- MnGaAlO4 (Cmcm): r2SCAN+U field gradient Vzz (Mn) 2.44 ×10²¹ V/m², field gradient's asymmetry (Mn) 0.01, quadrupole coupling size (Mn) 19.5 MHz, highest NQR line (Mn) 5.83 MHz, field gradient Vzz (Ga) 7.60 ×10²¹ V/m², field gradient's asymmetry (Ga) 0.66
- Gd3AlO (Pm-3m): r2SCAN+rVV10 volume 22 Å³/atom
- Ba2CuTeO6 (I4/mmm): HSE sizes of the largest moments within atomic spheres (Cu) 0.77 μB
- K3Hg2 (Immm): r²SCAN interband ε2 (0.5 eV) 25, interband ε2 (0.75 eV) 23, interband ε2 (1 eV) 15, interband ε2 (1.25 eV) 14, interband ε2 (1.5 eV) 9.3, interband ε2 (2 eV) 1.7
- Cs2KBP2 (C2/m), for T = 300 K: r2SCAN+rVV10 frequency below which heat is carried (50%) 22 cm-1, frequency below which heat is carried (90%) 87 cm-1
- Sr3GeO (Pnma): r2SCAN+rVV10 shear modulus 36.8 GPa, Young's modulus 89.1 GPa, Poisson ratio 0.21, density 4.59 g/cm³, hydrostatic bulk modulus 51.0 GPa, universal anisotropy index 0.03
- HgZn2Te3 (Cc): r2SCAN+rVV10 shear modulus 20.5 GPa, Young's modulus 54.1 GPa, Poisson ratio 0.32, density 6.57 g/cm³, hydrostatic bulk modulus 49.1 GPa, universal anisotropy index 0.83
- MnCo3 (Immm): r²SCAN bulk modulus 181 GPa
- NaLi3(NO3)4 (R32): r²SCAN volume 10 Å³/atom
- TlBi3Te2I6 (011) surface (C2): r2SCAN+rVV10 (remark: perhaps lowered by a distortion) surface energy 0.3 J/m2
- Mg2Co5ZnB2 (P4/mbm): r²SCAN mean Bader charge (Mg) 1.61 e, mean Bader charge (Co) -0.41 e, mean Bader charge (Zn) -0.09 e, mean Bader charge (B) -0.53 e
- MgV3(P2O7)2 (P21/c): r2SCAN+U shifted to the HSE06 gap refractive index at 589 nm (at 46° from a) 1.75, refractive index at 589 nm (at 24° from c) 1.75, refractive index at 589 nm (along b) 1.78
- Sn5S2Se3 (Immm): GGA-PBEsol (remark: doubtful: differences from other cells or methods may come from unequal k-meshes, smearings or other settings) highest zone-centre vibration of the computed cell 187.3 cm⁻¹
- Ca3Al4Si6 (10-15) surface (P-3m1): r²SCAN surface energy 0.9 J/m2
- IrSF (P3m1): HSE06+SOC undoped conductivity over relaxation time (900 K) 7e-05 ×10¹⁸ per Ω m s
- IrSbP (P21/c), O incorporated on the P sublattice (O(P)): HSE (remark: further charges may be stable) transition level above valence band (+1/-1) 0.58 eV, transition level below conduction band (+1/-1) 0.88 eV
- SrUO3 (Pnma): r2SCAN+U energy above hull 23 meV/atom, density 7.69 g/cm³; vs experimental value: density 7.78 g/cm³ (perovskite, from unit-cell volume)
- PbBi3 (P-3m1), without spin polarization: r2SCAN+rVV10 energy of formation 0.1 eV/atom
- ZrIr3Al2 (P4/mmm): r²SCAN colour CIELAB (L*) 75, colour CIELAB (a*) -4, colour CIELAB (b*) -1, colour CIELAB (C*) 4
- YAg(IO3)4 (Cc): r2SCAN+rVV10 nearest neighbours (I–O) 1.80 Å, nearest neighbours (Y–O) 2.28 Å, nearest neighbours (Ag–O) 2.31 Å
- Mn4Ni3PdCu8 (P4/mmm): r²SCAN volume 12 Å³/atom
- ZrSiS (P4/nmm), neutral missing S atom (v(S)), at the S-rich extreme: r²SCAN unrelaxed formation energy 3.92 eV, change of net moment 0.0 μB
- wurtzite CdTe, +1.2% shear deformation between [11-20] and [1-100]: LDA mean electron mass 0.06 m_e; vs experimental value: unstrained CdTe (F-43m): electron mass 0.1 m_e (298 K)
- β-GaS (P63/mmc), +4.5% shear deformation between [11-20] and [1-100]: LC-ωPBE calculated band gap 6.9 eV; vs experimental value: unstrained GaS (P63/mmc): band gap 2.5 eV
- CsNaWBr6 (P-31c): r2SCAN+U+rVV10 mean Bader basin volume (Cs) 39.5 Å³, mean Bader basin volume (Na) 9.4 Å³, mean Bader basin volume (W) 14.5 Å³, mean Bader basin volume (Br) 40.1 Å³
- CsTaBr6 (3-2-12) surface (R-3): r2SCAN+rVV10 surface energy 0.2 J/m2
- KLiAgAs (R3m): mBEEF volume 25 Å³/atom
- KAlHf2O6 (Amm2): r²SCAN hole mass (harmonic mean over directions) 1.893 m_e
- RaGa2Po4 (I422): r2SCAN+rVV10 electrons per atom (filled shells, Ga 4s) 1.2, band centre from the valence band top (filled shells, Ga 4s) -6.18 eV, electrons per atom (filled shells, Ga 4p) 1.8, band centre from the valence band top (filled shells, Ga 4p) -4.31 eV, electrons per atom (filled shells, Po 6p) 4.5, band centre from the valence band top (filled shells, Po 6p) -1.87 eV
- Ba2PdO3 (001) surface (Immm), top layer O, then Ba, from the bulk band edges: r²SCAN surface ionization energy 2.4 eV
- Ca3Cu2Ge3 (Cmcm): r²SCAN elastic constant (C11) 138 GPa, elastic constant (C12) 37.9 GPa, elastic constant (C13) 35.9 GPa, elastic constant (C22) 111 GPa, elastic constant (C23) 35.0 GPa, elastic constant (C33) 117 GPa
- Rb3TlRe4Te10 (R3): r2SCAN+rVV10 energy of formation -0.5 eV/atom